DFT results

## Hf3SnO8 in I-42m
r2SCAN results
net magnetic moment: 0.00 μB/formula unit

## VPd3 in Pm-3m
LAK results
remark: not the ground state; doubtful
net magnetic moment: 1.46 μB/formula unit

## MnPd7Sb2As2 in I4/mmm
r2SCAN results
net magnetic moment: 4.24 μB/formula unit

## Co2Ni9As in P4/mmm
r2SCAN results
remark: another spin order may be lower
net magnetic moment: 9.22 μB/formula unit

## RuTeSe in Pca2_1
optB86b-vdW results
net magnetic moment: 0.00 μB/formula unit

## BaSF in Cmce
r²SCAN+rVV10 results
net magnetic moment: 0.00 μB/formula unit

## MgMnSi in P4/nmm
PBEsol results
remark: other calculations of this phase find no net moment
net magnetic moment: 1.69 μB/formula unit

## N2H3I3 in P2_1/m
r²SCAN+D4 results
net magnetic moment: 0.00 μB/formula unit

## NiW2O7 in Cc
r²SCAN+U+rVV10 results
net magnetic moment: 0.00 μB/formula unit

## Rb4U3PuSe8 in R-3m
r²SCAN+rVV10 results
net magnetic moment: 14.00 μB/formula unit

## rhombohedral BiFeO3 in R3c
r²SCAN+U results
net magnetic moment: 0.00 μB/formula unit

## Mn2GeWO6 in R3
r²SCAN+U results
net magnetic moment: 0.00 μB/formula unit